Computed values

Na<sub>2</sub>HgSiS<sub>2</sub>Se<sub>2</sub> [Fmm2, no. 42] by PBEsol (remark: doubtful) → orientationally averaged electronic relative permittivity ε<sub>r</sub>,∞ 5.622, n<sub>∞</sub> (orientational average) 2.371
tetragonal rutile SnO<sub>2</sub> by GAM (remark: doubtful) → orientationally averaged electronic relative permittivity ε<sub>r</sub>,∞ 4.247, n<sub>∞</sub> (orientational average) 2.061 [expt.: electronic permittivity = 4 (rutile, directional average), refractive index = 2 (mean index)]
AgBS<sub>2</sub> [I-42d, no. 122] by PBEsol → orientationally averaged electronic relative permittivity ε<sub>r</sub>,∞ 8.086, n<sub>∞</sub> (orientational average) 2.844, optical anisotropy Δn (n<sub>e</sub> − n<sub>o</sub>) -0.133
CsSrBiBr<sub>6</sub> [P312, no. 149], (11-20) in-plane biaxial strain of -1.6% by r²SCAN+D4 → orientationally averaged electronic relative permittivity ε<sub>r</sub>,∞ 2.926, n<sub>∞</sub> (orientational average) 1.710
LuTiNO<sub>2</sub> [I2<sub>1</sub>2<sub>1</sub>2<sub>1</sub>, no. 24], using the LaTiNO<sub>2</sub> cell parameters by PBEsol → orientationally averaged electronic relative permittivity ε<sub>r</sub>,∞ 8.141, n<sub>∞</sub> (orientational average) 2.853
ZnIn2S2Se2 [P1] by r2SCAN → orientationally averaged electronic relative permittivity ε<sub>r</sub>,∞ 6.127, n<sub>∞</sub> (orientational average) 2.475
Ag<sub>2</sub>YInI<sub>6</sub> [R3, no. 146] by r2SCAN → orientationally averaged electronic relative permittivity ε<sub>r</sub>,∞ 5.260, n<sub>∞</sub> (orientational average) 2.293
LiLuTe<sub>2</sub> [P-3m1, no. 164] by r²SCAN+D3(BJ)-ATM → orientationally averaged electronic relative permittivity ε<sub>r</sub>,∞ 7.936, n<sub>∞</sub> (orientational average) 2.817
ordered Mg<sub>0.2</sub>Cd<sub>0.8</sub>S<sub>0.4</sub>Se<sub>0.6</sub> [Imm2, no. 44], (001) in-plane biaxial strain of +3% by PBEsol (remark: doubtful) → orientationally averaged electronic relative permittivity ε<sub>r</sub>,∞ 6.693, n<sub>∞</sub> (orientational average) 2.587
cubic SrTiO<sub>3</sub> [Pm-3m, no. 221], applied [110]–[001] shear of +2.25% by PBEsol+U → orientationally averaged electronic relative permittivity ε<sub>r</sub>,∞ 5.633, n<sub>∞</sub> (orientational average) 2.373 [expt.: unstrained SrTiO3 (cubic, Pm-3m): refractive index = 2.41 (298 K); unstrained SrTiO3 (perovskite, Pm-3m): electronic permittivity = 5.2]
CaY<sub>4</sub>Se<sub>7</sub> [Cm, no. 8] by PBEsol (remark: doubtful) → orientationally averaged electronic relative permittivity ε<sub>r</sub>,∞ 8.223, n<sub>∞</sub> (orientational average) 2.868
Y<sub>7</sub>InO<sub>12</sub> [Pm, no. 6] by AK13 → orientationally averaged electronic relative permittivity ε<sub>r</sub>,∞ 4.403, n<sub>∞</sub> (orientational average) 2.098